DFT results

Crystal; Space group; Functional; Unit cell volume [Å³]; Number of atoms in the cell
BiAlO3; Imma; r²SCAN; 215.5; 20
demicheleite-(Cl) (bismuth thiochloride); -; r2SCAN-L; 324.5; 12